Computed values

crystal & symmetry & theory & result \\
\hline
monoclinic intermetallic Pd$_3$Cu$_2$Ga$_4$ & C2/m, monoclinic & r2SCAN & C$_{46}$ -7.3 GPa \\
Ba6Te5S & C2/m & r2SCAN+rVV10 & C$_{44}$ 28.1 GPa; C$_{55}$ 28.3 GPa; C$_{66}$ 20.4 GPa; C$_{15}$ -11.0 GPa; C$_{25}$ 10.9 GPa; C$_{35}$ -0.1 GPa \\